First-principles data

At the r2SCAN meta-GGA level, Zr4InSnC2 (P-6m2) shows a phonon-limited resistivity at 300 K of 21 μΩ cm.
At the DFT (PBEsol) level, Ta3NbN2 (P3m1) shows a phonon-limited resistivity at 300 K of 15 μΩ cm.
At the r2SCAN meta-GGA level, Sc2MgIr4In (P4/mmm) shows a phonon-limited resistivity at 300 K of 6 μΩ cm.
At the DFT (PBEsol) level, HfPtSi (P63mc) shows a phonon-limited resistivity at 300 K of 55 μΩ cm.